PbAl2Te4 in I422; rev-vdW-DF2; cell volume V 466.5 Å³; number of formula units Z 2
LaCu₂Ge₂ (lanthanum copper germanide) in #139; DFT (PBEsol); cell volume V (Z = 2) 176.0 Å³; volume per atom 17.60 Å³
YAgGe₂S₄ in #10; PET-OMat-S (machine-learned potential); cell volume V (8 atoms) 167.8 Å³
Cr₄Tl₁₃Sb₄ (chromium thallium antimonide) in #119; DFT (PBE); cell volume V (42 atoms) 1227 Å³
TiRhSi (titanium rhodium silicide) in #62; DFT (PBEsol); cell volume V 169.4 Å³; number of formula units Z 4; volume per atom 14.12 Å³
Sc₅S₂ (scandium sulfide) in #15; r2SCAN meta-GGA; cell volume V (28 atoms) 567.6 Å³
Fe2O3 in C2/m; r2SCAN meta-GGA; cell volume V 217.8 Å³; number of formula units Z 4
PbCdSn2Se4 in P2/m; HISS; cell volume V 211.8 Å³; number of atoms in the cell 8
FeCoB in Cm; PET-OMat-S (machine-learned potential); cell volume V 212.3 Å³; number of atoms in the cell 24
Gd₂CoAl₄Pb₂ intermetallic in #139; DFT (PBEsol); cell volume V 374.4 Å³; number of atoms in the cell 18
rocksalt CaTe; SCAN; cell volume V 259.4 Å³; number of formula units Z 4
MoF₃ (molybdenum fluoride) in #65; r²SCAN+U; cell volume V 291.8 Å³; number of formula units Z 4
Sr₂ZrTiO₆ (strontium zirconium titanium oxide) in #87; DFT (PBEsol); cell volume V (20 atoms) 255.2 Å³; volume per atom 12.76 Å³
CrCoRu intermetallic in #11; r2SCAN meta-GGA; cell volume V (Z = 2) 74.64 Å³
MgNiNpO₆ (magnesium nickel neptunium oxide) in #15; r²SCAN+U; cell volume V (Z = 4) 410.0 Å³
MnCoB (manganese cobalt boride) in #51; r2SCAN meta-GGA; cell volume V 166.9 Å³; number of atoms in the cell 18; volume per atom 9.270 Å³